r2SCAN+rVV10 predicts that SnPO3F (P21/c) has a calculated smallest direct gap including spin–orbit coupling (SOC) of 3.66 eV.

r²SCAN gives SrSnV2O8 (P-3m1) a calculated smallest direct gap including spin–orbit coupling (SOC) of 3.80 eV.

r²SCAN gives Li4TeO5 (P-1) a calculated smallest direct gap including spin–orbit coupling (SOC) of 3.93 eV.

r²SCAN predicts that Ba2ThO4 (Pbam) has a calculated smallest direct gap including spin–orbit coupling (SOC) of 3.55 eV.